Compound  Space group  Case  Method  Result
Ni2PaRuO8  No. 65  -  r2SCAN+U  energy above the convex hull 82 meV per atom; DOS at EF 0.18 per eV per atom; unrenormalized Sommerfeld coefficient γ0 5.0 mJ/(mol K²); volumetric mass density 7.02 g/cm3; heat of formation with spin-orbit effects included -1.850 eV/atom
Sc3Ir2Pt  No. 123  -  r²SCAN  energy above the convex hull 9 meV per atom; E_coh 6.51 eV/atom; DOS at EF 0.36 per eV per atom; unrenormalized Sommerfeld coefficient γ0 5.04 mJ/(mol K²); volumetric mass density 11.67 g/cm3; heat of formation with spin-orbit effects included -1.155 eV/atom
Pb2SnNb3O9  No. 65  +2.25% shear strain between [100] and [001]  PBEsol+DMFT  electronic specific heat coefficient 16.86 mJ/(mol K²)
Y6GaP2Se3  No. 12  -  r²SCAN  energy above the convex hull 24 meV per atom; E_coh 5.31 eV/atom; DOS at EF 0.27 per eV per atom; unrenormalized Sommerfeld coefficient γ0 7.6 mJ/(mol K²); volumetric mass density 5.20 g/cm3
Ti2MoCo6Al3  P4/mmm  -  PBEsol+DMFT  electronic specific heat coefficient 40.22 mJ/(mol K²)
Sc2CrRh5B2  P4/mbm  -  r²SCAN  energy above the convex hull 0.0 meV per atom; E_coh 5.88 eV/atom; DOS at EF 0.33 per eV per atom; unrenormalized Sommerfeld coefficient γ0 7.7 mJ/(mol K²); volumetric mass density 8.48 g/cm3
La3Rh2PtSn3  No. 189  (10-10) slab, 6.5 Å film  PBEsol+DMFT  electronic specific heat coefficient 17.064 mJ/(mol K²)
Ti3CBi  No. 63  -  r²SCAN  energy above the convex hull 0.0 meV per atom; E_coh 5.38 eV/atom; DOS at EF 0.57 per eV per atom; unrenormalized Sommerfeld coefficient γ0 6.75 mJ/(mol K²); volumetric mass density 7.49 g/cm3; heat of formation with spin-orbit effects included -0.570 eV/atom